Computed values

## Sc$_{3}$TaO (Pm-3m, no. 221)
r2SCAN+D3(BJ) results
conventional cell volume: 84.89 Å³
number of atoms in the cell: 5

## ScSi$_{2}$ (Cmcm, no. 63)
PET-OMat-S (machine-learned potential) results
conventional cell volume: 201.8 Å³
number of atoms in the cell: 12
volume per atom: 16.81 Å³

## HfNbC (R3m, no. 160)
PET-OMAD-S (machine-learned potential) results
conventional cell volume (hexagonal axes, 9 atoms): 134.3 Å³
volume per atom: 14.92 Å³

## Pd$_{14}$GaGe (Amm2, no. 38)
r²SCAN results
conventional cell volume (32 atoms): 476.8 Å³